PET-OMAD-S (machine-learned potential) run on RhAg8 (I4/mmm) finished: unit-cell volume (18 atoms) = 292.3 Å³, volume per atom = 16.24 Å³
r²SCAN run on MgNaBO₃ (#15) finished: unit-cell volume (24 atoms) = 237.4 Å³